First-principles data

compound, space group, case, functional, remark, result
AgInZr2, Pmm2, -, TM, -, density of states within about 0.2 eV of the Fermi energy 0.816 states/eV per atom; avg. Fermi velocity vF 2.828 10⁵ m/s
As2Ca5, P-1, -, r2SCAN+rVV10, -, plasma frequency 0.59 eV; root-mean-square Fermi velocity 1.96 ×10⁵ m/s; ρλ 289 ×10⁻¹⁶ Ω m²; lowest free-carrier plasma energy 0.39 eV; maximum Drude plasma frequency 0.75 eV; resistivity–mean free path product along the best axis 192 ×10⁻¹⁶ Ω m²
In8La3Ni3, C2/m, -, r2SCAN meta-GGA, -, product of resistivity and electron mean free path along the least favourable axis 44.9 ×10⁻¹⁶ Ω m²
ordered CaCu2Ge0.5Si0.5, P-3m1, -, r2SCAN meta-GGA, -, average Bader charge of Ca 1.41 e; average Bader charge of Cu -0.44 e; average Bader charge of Ge -0.60 e; average Bader charge of Si -0.47 e
Cs2O8P2Ti, P2_12_12_1, -, r2SCAN shifted to the HSE06 gap, -, n(0) 1.62; clamped-ion dielectric permittivity ε(∞) 2.62; real refractive index (589 nm) 1.63; birefringence in the long-wavelength limit 0.063; birefringence at a wavelength of 589 nm 0.066; Abbe number Vd 54
In2Se6Zn3, R3, selenium on the zinc site (Se_Zn), r2SCAN+rVV10 with HSE06 band edges, further charges may be stable, "ZPL position for electron capture by a center of charge +1 1.44 eV; Franck–Condon shift for electron capture at charge +1 0.53 eV; ⟨ħω⟩ (e⁻ capture, initial q = +1) 20 meV; HR factor S, lower limit (e⁻ capture, charge state +1) 26.5; classical activation energy for non-radiative electron capture by a centre of charge +1 0.39 eV; PL band maximum ħω_max for radiative capture of a CBM electron in charge state +1 0.91 eV"
TlP, C2/m, -, HSE06 hybrid DFT, -, theoretical E_gap 0.00 eV
Sr4Se3S, P4/mmm, S vacancy, r2SCAN+rVV10 with HSE06 band edges, further charges may be stable, (2+/1+) thermodynamic transition level above the valence band edge 1.36 eV; (2+/1+) thermodynamic transition level below the conduction band edge 1.74 eV; (1+/0) thermodynamic transition level above the valence band edge 2.61 eV; (1+/0) thermodynamic transition level below the conduction band edge 0.49 eV
La5Pb3P, P63/mcm, -, r2SCAN+SOC, "The undoped crystal's own electrons and holes change the coefficient by 10 μV/K or more up to 10²⁰ per cm³ at 300 K, up to 10²¹ at 600 K and up to 10²¹ at 900 K, and the second set's often at heavier doping and lower temperature too. Those values, of which some even have their sign reversed, hang on the gap, and on giving electrons and holes the same relaxation time. r2SCAN can close a real gap. HSE06 gives these bands no gap", ratio of electrical conductivity to relaxation time at 300 K without doping 3.8 ×10¹⁸ per Ω m s; ratio of electrical conductivity to relaxation time at 600 K without doping 8.4 ×10¹⁸ per Ω m s; ratio of electrical conductivity to relaxation time at 900 K without doping 12 ×10¹⁸ per Ω m s
Pt9SbSi2, P4/mmm, -, r2SCAN meta-GGA, -, bare intraband plasma frequency ħω_p 2.77 eV; minimum unscreened ħω_p over polarizations 2.27 eV; energy of the lowest plasmon mode 21.07 eV; opaque-surface solar absorptance α_sol 47 %; VLT (10 nm film) 9 %; spectral width of the hyperbolic regime 0.00 eV
Ag5Al4, I4/mmm, -, EAM (force field), -, lowest ω_opt(Γ) (< 0 if imaginary) 88.22 cm⁻¹
Ca2Ni3Pt, R-3m, -, r2SCAN-L, -, formation enthalpy -0.44 eV/atom
NaAcTiO4, P4/nmm, -, r2SCAN meta-GGA, -, ΔE(VB1–VB2) 0.00 eV
CeIr3, P63/mmc, -, r2SCAN meta-GGA, -, magnetization 0.013 T; P(EF) 3 %
Cu(C3H4O3N)2·2H2O, P-1, -, HSE06 hybrid DFT, -, theoretical E_gap 4.16 eV
ErPd2Si, Pnma, -, r2SCAN meta-GGA, -, mean Er Bader volume 15.1 Å³; mean Pd Bader volume 19.6 Å³; mean Si Bader volume 14.3 Å³
As12CaRh4, Im-3, -, r2SCAN meta-GGA, -, bare intraband plasma frequency ħω_p 2.04 eV; energy of the lowest plasmon mode 18.78 eV; opaque-surface solar absorptance α_sol 54 %; VLT (10 nm film) 18 %; average interband contribution to Im(ε) in the 800–2500 nm range 12
C4H10Al3FNO13P3, P-1, -, r2SCAN meta-GGA, -, "Eg (r2SCAN, no SOC) 5.64 eV"
Gd5Si3, P63/mcm, -, r2SCAN meta-GGA, -, formation enthalpy -0.73 eV/atom
BeTe(110)/Cu3TaS4(110) heterojunction, -, -, r2SCAN+rVV10 with HSE06 band edges, -, ΔEv (BeTe relative to Cu3TaS4) 0.883 eV; ΔEc (BeTe relative to Cu3TaS4) 0.420 eV
Hf2IrO8W, Cmmm, "neutral oxygen vacancy (V_O) (next to 2 Hf and 1 Ir), 24-atom cell, μi = μi(pure element)", r2SCAN meta-GGA, -, E_form 4.67 eV
CrFeO3, R3c, -, r2SCAN meta-GGA, -, maximum on-site magnetic moment 3.73 Bohr magnetons; magnetization 0.00 T; magnetic energy difference ΔE = E_other − EFM (lowest-energy other order) -214 meV per magnetic atom
Cd3Tl2Sb3, C2/m, -, r2SCAN+rVV10, -, electron effective mass along b 0.076 m₀; me* (⊥ ab) 0.10 m₀; me* along a 0.17 m₀
Fe2MgNbO6, P1, -, r2SCAN+U, -, principal EFG component Vzz at the Mg site -0.57 ×10²¹ V/m²; asymmetry parameter of the electric field gradient at Mg 0.86; modulus of the magnesium nuclear quadrupole coupling e²Qq/h 2.72 MHz; highest nuclear quadrupole resonance frequency of magnesium 0.737 MHz; principal EFG component Vzz at the Nb site 5.69 ×10²¹ V/m²; asymmetry parameter of the electric field gradient at Nb 0.11